1. TiZr2Si2 in P4/mbm, No. 127, in the unit cell of TiTa2Si2: GGA-PBEsol electronic density of states near the Fermi level (within about 0.2 eV) 0.872 states/eV per atom
2. YZr2Ga in Cmcm, (110) surface, 8.3 Å film: HISS electronic density of states near the Fermi level (within about 0.2 eV) 0.743 states/eV per atom
3. Hf2Zr2O in P4/mmm, No. 123: DFT-LDA electronic density of states near the Fermi level (within about 0.2 eV) 0.729 states/eV per atom
4. CoInSi in P21/m, No. 11: GGA-PBEsol electronic density of states near the Fermi level (within about 0.2 eV) 0.534 states/eV per atom, Hill shear modulus 59.90 GPa, modulus of elasticity (Hill average) 155.7 GPa, Poisson's ratio (Voigt–Reuss–Hill average) 0.299, polycrystalline P-wave velocity 5.340 km s⁻¹, polycrystalline shear wave velocity 2.857 km s⁻¹
5. SnMoS4 in P2/m, No. 10: r2SCAN+rVV10 electronic density of states near the Fermi level (within about 0.2 eV) 0.389 states/eV per atom
6. HfMo2N3 in P6322, (10-10) surface, 13.0 Å film: WC electronic density of states near the Fermi level (within about 0.2 eV) 0.369 states/eV per atom
7. ordered Hf0.5Ti0.5F3 in Fm-3m, No. 225: GGA-PBEsol electronic density of states near the Fermi level (within about 0.2 eV) 0.681 states/eV per atom, near-EF spin polarization 100 %, largest single-site spin moment (m_max) 1.345 μ_B
8. ZrTe2 in R-3m, No. 166, pressure: 3 GPa: r2SCAN+D3(BJ) electronic density of states near the Fermi level (within about 0.2 eV) 0.256 states/eV per atom, ⟨vF⟩ 5.427 10⁵ m/s
9. Ti2Co3Cu in R-3m: r2SCAN+SOC (remark: doubtful) electronic density of states near the Fermi level (within about 0.2 eV) 0.942 states/eV per atom, largest single-site spin moment (m_max) 1.552 μ_B, magnitude of the largest atomic orbital magnetic moment 0.057 μ_B
10. Nb2PtAl3 in Cmmm, No. 65: r²SCAN electronic density of states near the Fermi level (within about 0.2 eV) 0.322 states/eV per atom
11. Ru2RhAl3 in P4/mmm, No. 123: r²SCAN electronic density of states near the Fermi level (within about 0.2 eV) 0.574 states/eV per atom
12. HfZrNbSb in I4/mmm, on the lattice of ZrTiNbSb: WC electronic density of states near the Fermi level (within about 0.2 eV) 0.597 states/eV per atom
13. Sc4RhIn in P4/mmm, on the lattice of Hf4RhIn: HSE electronic density of states near the Fermi level (within about 0.2 eV) 0.376 states/eV per atom, near-EF spin polarization 11.45 %, largest single-site spin moment (m_max) 0.579 μ_B
14. Ba3NaMg4 in P4/mmm: r2SCAN+D3(BJ) electronic density of states near the Fermi level (within about 0.2 eV) 0.851 states/eV per atom
15. HfIrCu in Cmcm, No. 63, -2.25% equibiaxial strain in (010): rev-vdW-DF2 electronic density of states near the Fermi level (within about 0.2 eV) 0.505 states/eV per atom, elastic strain energy 14.21 meV per atom, average of the two in-plane principal stresses (tension taken as positive) -6.470 GPa
16. VNbFe4 in F-43m, No. 216: PBEsol+SOC (remark: doubtful) electronic density of states near the Fermi level (within about 0.2 eV) 1.394 states/eV per atom, largest single-site spin moment (m_max) 1.615 μ_B, magnitude of the largest atomic orbital magnetic moment 0.073 μ_B